Simulation summary

Crystal	Symmetry	Functional	Formation energy [eV/atom]
RbZnPS4	I-4	r2SCAN+rVV10	-0.84